Calculated properties

With r2SCAN, we obtain for Sn3Ge2Si3 in P3m1, no. 156 a unit cell volume of 207.7 Å³ and a number of formula units Z of 1.

With MACE-MPA-0+D3(BJ) (machine-learned potential), we obtain for ilmenite NaBiO3 in R-3, no. 148 a cell volume (hexagonal axes) of 432.4 Å³ and a number of formula units Z of 6.

Calculations on Hf3Mo in Immm with LDA yield a volume of the conventional unit cell of 151.9 Å³ and a number of atoms in the cell of 8.

With SevenNet-l3i5 (machine-learned potential), we obtain for Nb in Fd-3m, no. 227 a unit cell volume (24 atoms) of 457.6 Å³.

Calculations on NaSn2AsBr2 in P-6m2, no. 187 with PBEsol yield a unit cell volume of 165.3 Å³ and a number of formula units Z of 1.

With SevenNet-0+D3(BJ) (machine-learned potential), we obtain for Y2InN3 in Immm, no. 71 a unit-cell volume of 167.6 Å³, a number of formula units Z of 2 and a volume per atom of 13.97 Å³.

With HSE06, we obtain for BiCd2O2(AsO4) in Cmc21, no. 36 a volume of the conventional unit cell (Z = 4) of 582.4 Å³.

With MACE-MPA-0+D3(BJ) (machine-learned potential), we obtain for ordered Mg0.25Cd0.5Zn0.25Te in Cm, no. 8 a unit cell volume of 527.9 Å³ and a number of atoms in the cell of 16.